When TiMoPt2Al4 (#47) is calculated with HSEsol, the unit cell volume (Z = 1) is 117.1 Å³.